compound, symmetry, theory, result
PbNb2O6 (lead niobate), C2/m, r²SCAN, volume of the conventional unit cell 267.5 Å³; number of formula units Z 2
Hf, Fm-3m, rev-vdW-DF2, unit cell volume (4 atoms) 87.43 Å³; volume per atom 21.86 Å³
BeCr2O4 (beryllium chromite), Pnma, r²SCAN+U, conventional cell volume (Z = 4) 253.7 Å³
AuInSn, C2/m, PBEsol, volume of the unit cell 289.6 Å³; number of formula units Z 4; volume per atom 24.14 Å³